Calculated properties

crystal, space group, case, method, remark, conduction band minimum below the vacuum level [eV]
AgInTeSe, Cc, "(110) surface, ending in Ag over Te, from the bulk band edges", hybrid DFT (HSE06), -, 4.7
Ba2CoCu2O2S2(101) surface, "I4/mmm, no. 139", "half a plane of O termination above Ba, from the bulk band edges", DFT (r2SCAN), -, 2.2
ordered AgIn0.5Ga0.5Te2(001) surface, "I-4, no. 82", "half a plane of AgGa termination above 2 Te, from the bulk band edges", r²SCAN+rVV10, -, 3.9
AlCuSTe(011) surface, "I2_12_12_1, no. 24", "S termination above Al, from the bulk band edges", hybrid DFT (HSE06), -, 4.3
LaSbO4, C2/c, "(001) surface, 6.1 Å film", r²SCAN+D4, -, 3.1
double perovskite Cs2F6InNa(100) surface, -, "half a plane of Cs termination above F, from the bulk band edges", hybrid DFT (HSE06), -, 0.4
Ba9Ge4O(100) surface, "I4/m, no. 87", "Ge termination above Ba, from the bulk band edges", DFT (r2SCAN), -, 2.4
NdP5(110) surface, "P2_1/m, no. 11", "NdP termination above P, from the bulk band edges", hybrid DFT (HSE06), 4f levels left out, 4.2